Simulation summary

* HfW2N (space group P4/nmm): DFT-r2SCAN total magnetic moment 0.00 μB per formula unit
* Ge2B2O7 (space group P-1): DFT-r2SCAN total magnetic moment 0.00 μB per formula unit
* Na2YCdF8 (space group Pmmm): DFT-r2SCAN total magnetic moment 1.00 μB per formula unit
* KRuAs (space group P4/nmm): r2SCAN+rVV10 total magnetic moment 0.00 μB per formula unit
* K2Pu2HfTe6 (space group C2/m): r2SCAN+rVV10 total magnetic moment 0.00 μB per formula unit
* BiSi2Se6 (space group P-1): DFT-r2SCAN total magnetic moment 0.00 μB per formula unit
* La4Ir2Br (space group R-3m): r2SCAN+D4 total magnetic moment 0.00 μB per formula unit
* MgZn2-type HfMn2: B3LYP (remark: in its own antiferromagnetic order) total magnetic moment 0.00 μB per formula unit
* Ge6SiTe7 (space group R-3): r2SCAN+rVV10 total magnetic moment 0.00 μB per formula unit
* PbHfSe3 (space group Pnma): r2SCAN+rVV10 total magnetic moment 0.00 μB per formula unit
* Hf3VO8 (space group P-4m2): DFT-HSE06 (remark: another spin order may be lower) total magnetic moment 1.00 μB per formula unit
* K2CrCl4 (space group P4/mmm): r2SCAN+U+rVV10 total magnetic moment 0.00 μB per formula unit
* Li8PbO6 (space group R-3): DFT-HSE06 total magnetic moment 0.00 μB per formula unit
* GdCr2Si2 (space group I4/mmm): DFT-PBEsol (remark: another spin order may be lower) total magnetic moment 7.97 μB per formula unit
* Sc4Hf4Ge7Se21 (space group P3): r2SCAN+D4 total magnetic moment 0.00 μB per formula unit
* Li2MgH4 (space group Fd-3m): DFT-HSE06 total magnetic moment 0.00 μB per formula unit
* LiRhCu2 (space group Cmmm): DFT-r2SCAN total magnetic moment 0.00 μB per formula unit
* Au3AgNi2 (space group P4/mmm): DFT-r2SCAN (remark: another spin order may be lower) total magnetic moment 0.87 μB per formula unit
* LiSrP (space group P63/mmc): DFT-HSE06 total magnetic moment 0.00 μB per formula unit
* La5Rh2In (space group I4/mcm): DFT-r2SCAN total magnetic moment 1.30 μB per formula unit
* NbFe (space group Cmmm): DFT-r2SCAN (remark: not the ground state) total magnetic moment 1.85 μB per formula unit
* Mn5Rh4Au4Sn (space group Cmmm): DFT-r2SCAN total magnetic moment 0.00 μB per formula unit
* Rb4Au7Tl2 (space group R-3m): DFT-r2SCAN total magnetic moment 0.00 μB per formula unit
* Co10NiIr (space group P3m1): WC (remark: another spin order may be lower) total magnetic moment 17.27 μB per formula unit
* SrCd11Zn4Se16 (space group I-42m): r2SCAN+rVV10 total magnetic moment 0.00 μB per formula unit
* La3Sn2 (space group P4/mbm): DFT-r2SCAN total magnetic moment 0.88 μB per formula unit
* SrAs2O6 (space group P-31m): SCAN total magnetic moment 0.00 μB per formula unit
* Co5Ni3SiGe3 (space group P3m1): DFT-PBE (remark: another spin order may be lower) total magnetic moment 1.68 μB per formula unit
* Ag2Mn(BO3)2 (space group R-3): r2SCAN+U total magnetic moment 0.00 μB per formula unit
* CsAgCuVTe4 (space group Ama2): r2SCAN+rVV10 total magnetic moment 0.00 μB per formula unit
* La3GdY4Bi4 (space group C2/m): DFT-r2SCAN (remark: another spin order may be lower) total magnetic moment 8.59 μB per formula unit
* CsNiZrF7 (space group Cmcm): PBE+U (remark: another spin order may be lower) total magnetic moment 2.0 μB per formula unit